With r2SCAN, we obtain for Hf2Cr4Si5 [Ibam] a resistivity times mean free path along worst axis of 62.1 ×10⁻¹⁶ Ω m². Calculations on Y4Ni3Ge12 [Pmm2] with r2SCAN yield a resistivity times mean free path along worst axis of 143 ×10⁻¹⁶ Ω m². With r2SCAN, we obtain for Ta4GaC2P [P-6m2] a resistivity times mean free path along worst axis of 34.7 ×10⁻¹⁶ Ω m². With r2SCAN, we obtain for BaCoNiP2 [I-4m2] a resistivity times mean free path along worst axis of 26.8 ×10⁻¹⁶ Ω m². Calculations on La2NiSi [Amm2] with r2SCAN yield a resistivity times mean free path along worst axis of 45.3 ×10⁻¹⁶ Ω m². Calculations on Ca2YPtO6 [P2_1/c] with r2SCAN yield a resistivity times mean free path along worst axis of 73.6 ×10⁻¹⁶ Ω m² and a spin polarisation of current of -100 %. Calculations on SrNi2Sn [P6_3/mmc] with r2SCAN yield a resistivity times mean free path along worst axis of 65.2 ×10⁻¹⁶ Ω m². With r2SCAN, we obtain for Mg3In6Sn2 [P1] a resistivity times mean free path along worst axis of 16.5 ×10⁻¹⁶ Ω m². Calculations on Y5Sb2Te2 [Cmce] with r²SCAN+rVV10 yield a resistivity times mean free path along worst axis of 41.6 ×10⁻¹⁶ Ω m² and a spin polarisation of current of -11 %. With r2SCAN, we obtain for Ti3BiN [Cmcm] a resistivity times mean free path along worst axis of 27.8 ×10⁻¹⁶ Ω m². Calculations on ScMo2Mn9 [C2] with r2SCAN yield a resistivity times mean free path along worst axis of 81.9 ×10⁻¹⁶ Ω m². With r2SCAN, we obtain for V12CrAl3 [Pmmm] a resistivity times mean free path along worst axis of 25.2 ×10⁻¹⁶ Ω m² and a spin polarisation of current of -28 %.